Calculated properties

| Compound | Space group | Case | Method | Unpaired-spin count for q = +2 | Unpaired-spin count for q = +1 | Unpaired-spin count for q = 0 | Unpaired-spin count for q = -1 | Unpaired-spin count for q = -2 |
|---|---|---|---|---|---|---|---|---|
| ZnAl$_{2}$Te$_{4}$ (zinc aluminum telluride) | I$\bar{4}$ | Te self-interstitial | r²SCAN+rVV10 with HSE06 band edges | 0.00 | 1 | 0.00 | 1 | 0.00 |